First-principles data

YbMgB24C4 (Imm2)
functional: r²SCANh
net spin moment: 0.0 Bohr magnetons per atom

EuSn2 (P-3m1)
functional: PBEsol+SOC
net spin moment: 2.3 Bohr magnetons per atom

RbK2PuO5 (Immm)
functional: r²SCAN+U
net spin moment: 0.0 Bohr magnetons per atom

MnRh2Al (Fm-3m)
functional: HSE06
net spin moment: 1.2 Bohr magnetons per atom

Ti2VSSe5 (P3m1), at the lattice parameters of Hf2VSSe5
functional: LDA
net spin moment: 0.1 Bohr magnetons per atom

Y2HfO2N2 (Pbam)
functional: r2SCAN
net spin moment: 0.0 Bohr magnetons per atom

Y12FeCo4Pb (Immm)
functional: r2SCAN
net spin moment: 0.0 Bohr magnetons per atom

Y2Mo2O7 pyrochlore, uniaxial strain ε = -0.8% along [001]
functional: r2SCAN
net spin moment: 0.4 Bohr magnetons per atom

CoRhPt (C2/m)
functional: r2SCAN
net spin moment: 1.1 Bohr magnetons per atom

NiSc2O4 (Cmc21)
functional: r²SCAN+U
remark: the magnetic order is undecided
net spin moment: 0.3 Bohr magnetons per atom

CrTiO3(OH) (Pmc21)
functional: r²SCAN+U
net spin moment: 0.0 Bohr magnetons per atom

Nb5Mo4Fe (P4/mmm)
functional: PBEsol
net spin moment: 0.1 Bohr magnetons per atom